Calculated properties

Compound & Symmetry & System & Functional & Remark & Result \\
\hline
Ba2ScNpS6 & P21/c & - & r2SCAN+rVV10 & - & calculated energy gap 0.70 eV \\
TaNbRh6 & P4/mmm & - & r2SCAN & - & lattice parameter a 5.470 Å; c-axis length 3.871 Å; ρ$_{calc}$ 12.78 g/cm^3; average distance from each atom to its closest neighbor 2.735 Å; shortest center-to-vertex distance in the Rh coordination polyhedron 2.734 Å; largest Rh–ligand distance in the first coordination shell 2.736 Å \\
TiV$_{2}$CN$_{2}$ & P$\bar{3}$m1 & - & r2SCAN & - & formation energy from the elements -1.23 eV per atom \\
BaSeF & C2/m & - & r2SCAN+rVV10 & - & elastic tensor component C$_{11}$ 82.6 GPa; elastic tensor component C$_{12}$ 29.3 GPa; elastic tensor component C$_{13}$ 38.2 GPa; elastic tensor component C$_{22}$ 92.2 GPa; elastic tensor component C$_{23}$ 33.3 GPa; elastic tensor component C$_{33}$ 55.7 GPa \\
NiRhIr & I4mm & - & r2SCAN & - & average Bader volume of Ni 10.0 Å³; average Bader volume of Rh 13.7 Å³; average Bader volume of Ir 14.9 Å³ \\
CsNiPS$_{4}$ & I4/mcm & - & r2SCAN+rVV10 & - & mean atoms-in-molecules (AIM) charge on Cs 0.84 e; mean atoms-in-molecules (AIM) charge on Ni 0.59 e; mean atoms-in-molecules (AIM) charge on P 1.56 e; mean atoms-in-molecules (AIM) charge on S -0.75 e \\
La2CoRh2Ni & C2/m & - & MACE-MPA-0 (machine-learned potential) & without LO-TO splitting & highest phonon wavenumber at q = 0 (without LO–TO splitting) 208 cm⁻¹ \\
La2NiAu3Ga4 & P-4m2 & - & r2SCAN & - & unscreened free-carrier plasma energy ħω_p 4.22 eV; lowest unscreened intraband plasma energy over electric-field directions 2.63 eV; energy of the lowest-lying plasmon 13.07 eV; negative of the ratio of the real to the imaginary part of the permittivity at 633 nm 0.21; solar energy absorption of an opaque layer 38 %; T$_{vis}$ of a 10 nm film 29 % \\
MgZn2Te3 & Cc & Zn on Te's site, site 4a at 0.37 0.24 0.63, in the growth that favours it most & r2SCAN+rVV10 with HSE06 band edges & - & defect formation energy at the valence band maximum (q = -4) 12.26 eV \\
SnO(001)/MgO(100) interface & - & - & r2SCAN+rVV10 & - & ideal work of separation (W$_{sep}$) 0.287 J m-2; minimum interfacial distance 3.51 Å; interface dipole barrier -0.00482 eV \\
In2Ga2AlP5 & Imm2 & - & PBEsol & - & static dielectric constant 12.8 \\
Ag$_{4}$SnTe$_{4}$ & I$\bar{4}$2m & - & PET-OMat-S (machine-learned potential) & - & lowest Γ-point phonon frequency excluding acoustic modes (imaginary reported as negative) 27.95 cm⁻¹ \\